{"formula": "CsBeAsO4", "sg": "Pna21", "xc": "r²SCAN", "theoretical Eg of the non-polar reference phase [eV]": 4.85}